Simulation summary

Crystal	Symmetry	System	expt.	Method	Remark	Result
BaIrSnGe	P4/nmm	-	-	r2SCAN	-	imaginary part of the dielectric constant due to interband transitions at 3 eV 8.5; imaginary part of the dielectric constant due to interband transitions at 5 eV 6.1
rhombohedral Sn4V6Y	R-3m	-	-	r2SCAN	-	net spin moment 0.00 μB/atom
monoclinic BiIrO6Sr2	C2/m	-	-	r2SCAN	-	net spin moment 0.00 μB/atom
rhombohedral AuS2Ta14	R-3	N-on-S substitution (NS), 1 of 4 replaced	-	PBEsol	-	ΔE_sub 0.66 eV
orthorhombic CuNiRhZr	Pmmm	under uniaxial strain of +3% in the [001] direction	-	r2SCAN	-	min. optical phonon freq. at Γ (imag. as negative) 142.7 1/cm
L12 AuCu3	Pm-3m	-	Debye temperature 285 K (calorimetric, ordered)	BLYP	-	compressional wave velocity vp 3.69 km s⁻¹; speed of sound (shear) 1.62 km s⁻¹; Debye temperature (ΘD) 222 K
orthorhombic C4H6N2O3	P2_12_12_1	-	-	r2SCAN+rVV10	-	energy above the convex hull 396 meV atom⁻¹; cohesive energy Ec 4.49 eV/atom; mass per unit volume 1.64 g/cm3
monoclinic ordered Pb2CdTe2.5Se0.5	C2/m	under biaxial strain of -1% in the (001) plane	-	PBEsol	-	atomic volume 30.3 Å^3/atom
monoclinic IO7Sr3	Cm	-	-	r2SCAN	-	energy above the convex hull 160 meV atom⁻¹; cohesive energy Ec 4.33 eV/atom; mass per unit volume 4.89 g/cm3; formation energy with SOC -1.914 eV/atom
SrHF	Pnma	-	-	r2SCAN	-	hole mass along the a-axis 2.9 m0; c-axis hole effective mass 2.9 m0; effective hole mass parallel to b 5.6 m0
zinc-blende SeZn	-	Fe-on-Zn substitution (FeZn)	-	HSE06	-	emission linewidth at room temperature for electron capture by the +1 charge state 0.28 eV
C7H9NO4S	P-1	-	-	r2SCAN+rVV10	-	electron effective mass mn* (density of states) 4.1 m0; effective DOS Nc (T = 300 K) 2.1e+20 per cm³; energy separation between the two lowest conduction bands 0.03 eV; effective mass of holes 5.0 m0; hole density-of-states effective mass 7.2 m0; effective density of states in the valence band at room temperature 4.8e+20 per cm³
monoclinic ordered In0.125Al0.875N	Cm	C-on-N substitution (CN), 2a (0.28, 0, 0.67)	-	HSE06	-	trap level Et − Ev (3+/+) 0.30 eV; trap depth Ec − Et (3+/+) 4.25 eV; trap level Et − Ev (+/0) 0.41 eV; donor ionization energy (+/0) 4.14 eV; acceptor ionization energy (0/-) 1.59 eV; trap depth Ec − Et (0/-) 2.96 eV
L21 HfRu2Sn	-	-	-	LAK	-	ΔHf -0.68 eV/atom
tetragonal S4SbSc4	I4/m	-	-	HSE06	-	ΔHf -1.85 eV/atom
HfZrRh	I4mm	-	-	r2SCAN	-	calculated electronic band gap Eg with SOC included 0.00 eV
hexagonal CsDyO2	P6_3/mmc	-	-	HSE06	4f levels left out	calculated direct gap Eg^dir 4.43 eV
hexagonal FTeY	P6_3mc	-	-	SCAN+rVV10	-	calculated VBM–CBM gap 1.60 eV
Co3Mo2Si Laves phase	-	-	-	PBEsol	-	atomic volume 11.7 Å^3/atom
cubic GaSb(100) on top of hexagonal YCuO2(11-22)	-	-	-	r2SCAN+rVV10 with HSE06 band edges	-	valence band lineup (GaSb measured from YCuO2) 2.24 eV; conduction band lineup (GaSb measured from YCuO2) -1.07 eV
LaFeN3	C2/m	-	-	r2SCAN shifted to the HSE06 gap	-	refractive index at 589 nm in a direction 10° from the a axis 3.08; refractive index at 589 nm for light polarized along b 3.50; refractive index at 589 nm at 23° to the c axis 5.39
Sc3CoAu2	P4/mmm	-	-	r2SCAN	-	abs(m_spin) on Co (SOC) 1.50 Bohr magnetons
monoclinic Al10Co4IrNi3Pt2	Cm	-	-	r2SCAN	doubtful	atomic volume 12.5 Å^3/atom
tetragonal BeH4O4P2	P4_12_12	H self-interstitial (H_i)	-	r2SCAN+rVV10 with HSE06 band edges	-	trap level Et − Ev (+/0) 4.10 eV; donor ionization energy (+/0) 3.42 eV; acceptor ionization energy (0/-) 4.34 eV; trap depth Ec − Et (0/-) 3.17 eV